* Co2AlGe2 (P-3m1), +1% biaxial strain in the (0001) plane: r2SCAN frequency of the lowest Γ-point optical mode (negative values denote imaginary frequencies) 146.6 cm⁻¹
* PtSn4-type IrSn₄: r2SCAN E_form -0.15 eV per atom
* Ga2VI8 (C2/m): r2SCAN+U+rVV10 electron effective mass 0.62 m0
* Cd1 Na2 Sn1 Te4 (I4̄, tetragonal): r2SCAN+rVV10 shear modulus 4 GPa, modulus of elasticity in tension 11 GPa
* Mg1 O4 Rb2 Si1 (I4̄2m, tetragonal): HSE06+BSE lowest direct exciton binding energy 0.815 eV, energy of the first bright exciton 4.595 eV, RI at 589 nm (incl. excitons) 1.782
* Al7 C3 N3 (P6₃mc, hexagonal): r2SCAN shear modulus 114 GPa, modulus of elasticity in tension 283 GPa, lateral contraction ratio ν 0.24, density ρ 3.08 g/cm^3, K 181 GPa, A^U 0.22; vs measured: density = 3.046 g/cm³
* Ga1 Ir4 Mg1 Sc2 (P4/mmm, tetragonal): r2SCAN Drude plasma frequency 5.4 eV, ⟨v_F²⟩^(1/2) 0.73 ×10⁶ m/s, ω_log 16 meV, Allen–Dynes root-mean-square phonon frequency ω2 21 meV, EPC constant λ × second moment of the phonon energy ⟨ω²⟩ 68 meV², phonon energy at 50% of the integrated e-ph coupling strength λ 14 meV
* CaMn4S8 (R-3m): r2SCAN+SOC μ₀M_spin 0.19 T
* zinc blende BN, interstitial Au (Auᵢ) diffusion, q = -1: RPA+ on r2SCAN's orbitals (remark: this method missed its lab check) migration energy barrier for 3D percolation 5.66 eV
* Ag1 As2 O6 (C2/c, monoclinic): r2SCAN shifted to the HSE06 gap calculated absorption onset relative to the band gap 0.09 eV, photon energy at which the direct absorption coefficient reaches 10 μm⁻¹ 2.11 eV, linear absorption coefficient (direct transitions, 589 nm) 9.9 per μm, limiting efficiency of a 0.5-micrometre-thick solar cell based on the direct absorption spectrum 21.9 %
* P1 Se2 Y3 (Immm, orthorhombic): r2SCAN ħω_p 4.67 eV, √⟨v_F²⟩ 7.44 ×10⁵ m/s, ρλ 17.4 ×10⁻¹⁶ Ω m², lowest plasma frequency ωp 3.53 eV, highest plasma frequency ωp in any direction 5.54 eV, best-axis ρλ 13.2 ×10⁻¹⁶ Ω m²
* (NH₄)₂C₄O₆N₈·2H₂O (P1̄, triclinic): r2SCAN+rVV10 shear modulus 10 GPa, modulus of elasticity in tension 26 GPa
* Ca1 La2 O6 Sn1 (R3, rhombohedral): r2SCAN E_form -3.02 eV per atom
* Ag1 Bi2 O6 Ru1 (R3, rhombohedral): r2SCAN E_form -1.02 eV per atom
* As1 Au1 O4 (C2/c, monoclinic), substitutional Cl impurity at the O site, site 8f at 0.02 0.23 0.07, in equilibrium with the phases into which the crystal would decompose: r2SCAN with HSE06 band edges (remark: further charges may be stable) formation energy at the VBM for charge state +1 0.36 eV, formation energy at the VBM for charge state 0 2.59 eV, formation energy at the VBM for charge state -1 5.83 eV
* N3 O5 Ta3 Zn2(021) (Cmc2₁, orthorhombic): PBEsol (remark: may be polar) E_surf 0.81 J/m2
* wurtzite ZnSe(112̄0), ZnSe termination above ZnSe, from the bulk band edges: HSE06 surface ionization potential (IP) 6.24 eV; vs measured: ZnSe (F-43m): surface ionisation energy = 6.76 eV
* Ag8 Zr1 (I4/mmm, tetragonal): vdW-DF-cx E_form 0.04 eV per atom
* Al5 Bi3 O12 (Ia3̄d, cubic): r2SCAN one-dimensional r.m.s. amplitude of vibration of bismuth atoms at 298 K 0.085 Å, one-dimensional r.m.s. amplitude of vibration of aluminum atoms at 298 K 0.062 Å, one-dimensional r.m.s. amplitude of vibration of oxygen atoms at 298 K 0.074 Å
* B1 Ga3 In1 Sb5 (R3m, rhombohedral): MACE-MPA-0 (machine-learned potential) cell volume per atom 28.6 Å^3/atom
* Ba1 Ca2 Zn3 (P4/mmm, tetragonal): r2SCAN shear modulus 18.0 GPa, modulus of elasticity in tension 45.3 GPa, lateral contraction ratio ν 0.26, density ρ 4.22 g/cm^3, K 31.3 GPa, A^U 0.48
* Tl2IBr (P4/mmm): r2SCAN+rVV10 mean atoms-in-molecules (AIM) basin volume for Tl 33.6 Å^3, mean atoms-in-molecules (AIM) basin volume for I 47.9 Å^3, mean atoms-in-molecules (AIM) basin volume for Br 42.0 Å^3
* C₂₆H₃₂N₄O₈Zn (P1̄, triclinic): r2SCAN+rVV10 number of 2p electrons per nitrogen atom in filled states 3.8, occupied N 2p band center relative to the valence band maximum -5.42 eV, number of 1s electrons per hydrogen atom in filled states 0.7, occupied H 1s band center relative to the valence band maximum -6.09 eV, number of 3d electrons per zinc atom in filled states 10, occupied Zn 3d band center relative to the valence band maximum -4.68 eV
* Ag1 As1 O6 Te1 (P3̄1c, trigonal), vacancy on the Te sublattice, in equilibrium with the phases into which the crystal would decompose: r2SCAN with HSE06 band edges formation energy at the VBM for charge state 0 7.22 eV, formation energy at the VBM for charge state -1 8.20 eV, formation energy at the VBM for charge state -3 10.33 eV
* Ag1 Ge1 Li2(101̄1) (R3̄m, rhombohedral), a half-occupied layer of Li termination above Li, Ag and Ge and, on the other side, a half-occupied layer of Li termination above Ag and Ag: r2SCAN average surface energy 0.94 J/m2, average isotropic surface stress (positive = tensile) 0.3 N/m
* B12 H12 Sr1 (P31c, trigonal), at 600 K: r2SCAN median vg (heat carriers) 2.5 km/s
* Zr6VTe2 (P-62m): r2SCAN+SOC μ_orb of V (spins ∥ c) -0.032 μ_B, orbital moment per V atom (M ∥ a) -0.033 μ_B
* Al2 B1 N3 (Cc, monoclinic), +1% biaxial strain in the (100) plane: PBEsol frequency of the lowest Γ-point optical mode (negative values denote imaginary frequencies) 244.9 cm⁻¹, average ε∞ 4.896, long-wavelength refractive index n∞ averaged over polarisation directions 2.213
* Ce2 Hf2 O5 S2 (I4/mmm, tetragonal): r2SCAN electron effective mass 0.89 m0
* ordered BaTe₀.₅Se₀.₃₇₅S₀.₁₂₅ (R3̄m, rhombohedral), at 300 K: r2SCAN+rVV10 lattice thermal conductivity 3.7 W/m-K, phonon thermal conductivity of the isotopically pure crystal 3.8 W/m-K, κph with boundary scattering for 100 nm grains 2.6 W/m-K, lattice thermal diffusivity 3.6 mm²/s, CV per unit volume 1.04 MJ/(m³ K), heat-capacity-weighted relative anharmonic linewidth (% of phonon frequency) 1.5
* Al1 Ga1 N1 P1 (P3m1, trigonal), +4.5% uniaxial strain along [0001]: PBEsol frequency of the lowest Γ-point optical mode (negative values denote imaginary frequencies) 115.7 cm⁻¹
* Ba2 O1 S3 Ta1 (Immm, orthorhombic): r2SCAN average partial charge on barium by Bader partitioning 1.47 e, average partial charge on tantalum by Bader partitioning 2.26 e, average partial charge on oxygen by Bader partitioning -1.28 e, average partial charge on sulfur by Bader partitioning -1.31 e